Simulation summary

C14H16CuN6S2 (Cmc21), (010) surface, ending in N over 2 H, from the bulk band edges; HSE06; E_vac − E_CBM: 3.32 eV
monoclinic intermetallic Mg2ScPd2 (C2/m), -0.8% axial strain in the [001] direction; HSE06; lowest q = 0 optical phonon frequency ν_opt (minus sign if imaginary): 78.87 cm^-1
triclinic SnPbCl4 (tin lead chloride) (P-1); BEEF-vdW; theoretical smallest direct gap: 3.211 eV
tetragonal LaCoSiP (P4/nmm); PBEsol; lowest q = 0 optical phonon frequency ν_opt (minus sign if imaginary): 67.42 cm^-1
tetragonal ordered SrS0.25Se0.75 (P4/mmm); MS-PBEl (remark: doubtful); electron effective mass m*: 0.41 m_e
monoclinic intermetallic CaZn11Al (C2/m); r2SCAN; V_zz(Ca): 0.42 ×10²¹ V/m²; EFG asymmetry (Ca): 0.17; magnitude of C_Q(Ca): 0.412 MHz; position of the highest-frequency peak in the calcium NQR spectrum: 0.088 MHz; V_zz(Al): -0.46 ×10²¹ V/m²; EFG asymmetry (Al): 0.90
WAl6Ge (Pm-3); r2SCAN; average Bader charge of W: -2.92 e; average Bader charge of Ge: -1.71 e
NiAuIn2 (P-3m1), (10-10) surface; the study of adsorption in HSE06+D4 (starting from r2SCAN's structures); adsorption energy of hydrogen from HSE06 with the D4 dispersion correction: -0.30 eV; adsorption energy E_ads of CO calculated using HSE06 with the D4 dispersion correction: -1.22 eV; difference in adsorption energies (H minus CO) at the HSE06-D4 level: 0.91 eV
AlGe (Imm2); r2SCAN; absorption cross section per particle volume (C_abs/V) for a small sphere immersed in water, 400 to 700 nm: 9.4 μm²/μm³; absorption cross section per particle volume (C_abs/V) for a small sphere immersed in water, 700 to 1350 nm: 1.5 μm²/μm³
monoclinic Na2MgGeO4 (Pc); AMSET without the carriers' screening of phonons (r2SCAN's bands fitted to HSE06's, with spin-orbit coupling); p-type carrier mobility at 900 K computed with AMSET: 0.0 cm² V⁻¹ s⁻¹; maximum p-type power factor at 900 K from AMSET: 0.5 μW/(cm K²); Seebeck coefficient calculated with AMSET at 900 K and a hole concentration of 10¹⁹ cm⁻³: 680 uV/K; figure of merit zT at 900 K and optimal hole doping, using an assumed value of κ_l: 0.05; hole mobility μ_h at 900 K along the second-highest-mobility axis (AMSET): 0.0 cm² V⁻¹ s⁻¹; inverse hole lifetime due to polar phonons in the impurity-free crystal at 900 K: 1601.9 per ps
tetragonal intermetallic MgTiTa (P4/nmm), (110) slab, t_film = 9.2 Å; MS0; workfunction: 4.09 eV
tetragonal aluminum selenide (Al2Se3) (I41md); r2SCAN+rVV10; pressure coefficient of the band gap dE_g/dP: -79.9 meV/GPa; theoretical bandgap volume deformation potential α_V: 2.31 eV; theoretical volume deformation potential of the minimum direct band gap: 2.31 eV; incompressibility K: 28.9 GPa
zinc-blende SiGe (F-43m), As on Si's site next to a vacancy of Ge, an ordered alloy; r2SCAN (remark: As_Si–v_Ge(-1) can rearrange into a lower defect; As_Si–v_Ge(-2) can rearrange into a lower defect); transition level ε(-1/-2) measured from the VBM: 0.79 eV
monoclinic Ba4SnAt4 (C2/m); r2SCAN+rVV10; Ba 5p orbital occupancy per atom: 6.0; DOS-weighted average of E − E_VBM over occupied Ba 5p states: -14.37 eV; Sn 5s orbital occupancy per atom: 1.7; DOS-weighted average of E − E_VBM over occupied Sn 5s states: -5.94 eV; Sn 5p orbital occupancy per atom: 4.6; DOS-weighted average of E − E_VBM over occupied Sn 5p states: -0.49 eV
trigonal Ca2CN2H2 (P-3m1); r2SCAN; hole effective mass (harmonic mean over directions): 1.417 m_e; Hill shear modulus: 18.10 GPa; Young's modulus (Voigt–Reuss–Hill average): 49.28 GPa; elastic stiffness coefficient c11: 95.73 GPa; elastic stiffness coefficient c12: 30.70 GPa
tetragonal CuAu2TaTe4 (copper gold tantalum telluride) (P-42m), (110) slab; r2SCAN; E_surf: 0.43 J/m2
tetragonal Sr3Te2S (I4/mmm), F_{S} defect; r2SCAN+rVV10 with HSE06 band edges (remark: further charges may be stable); full width at half maximum of the emission band at 300 K for hole capture at charge 0: 0.47 eV
hexagonal Rb3Ta3W13S32 (rubidium tantalum tungsten sulfide) (P-6m2); r2SCAN+rVV10; magnetic moment: 0.00 μB per atom
monoclinic Ca4Ni3CoSi8O24 (P2); r2SCAN+U; effective DOS N_v (T = 300 K): 5.9e+20 cm⁻³; ΔE to next VB (same spin): 0.00 eV; separation of the valence-band edges of the two spin channels: 0.38 eV
Zr3TiO8 (I-42m), Ca on Zr's site; the study of a defect (r2SCAN, against HSE06's band edges, with one trapped carrier's self-interaction removed); defect formation energy E_f (E_F at midgap, most favorable chemical potentials): 0.50 eV
trigonal ordered CdTe0.5S0.5 (P3m1); r2SCAN+rVV10; mean Cd Bader volume: 22.5 Å3; mean Te Bader volume: 41.5 Å3; mean S Bader volume: 31.9 Å3
SnVO3F (Pmn21); r2SCAN+rVV10 (remark: the magnetic order is undecided); maximum local magnetic moment: 1.52 μB; magnetization: 0.34 T; unsigned degree of spin polarisation at E_F: 85 %; FM stabilisation energy against the most favourable competing order: 0.0 meV per magnetic atom
rhombohedral MnSc2SnO6 (manganese scandium tin oxide) (R3); HSE06; largest absolute integrated magnetization in any Mn atomic sphere: 4.19 μB
monoclinic In2Sn2S3 (indium tin sulfide) (C2/c); HSE06; theoretical band-gap energy: 0.00 eV